First-principles data

Formula & Symmetry & Method & (ρλ)_max (worst transport axis) [×10⁻¹⁶ Ω m²] \\
\hline
Ho2Au & Pnma & DFT (r2SCAN) & 28.5 \\